DFT results

BaPd5Sb2 (No. 71) by r2SCAN -> total magnetic moment 0.00 μB/formula unit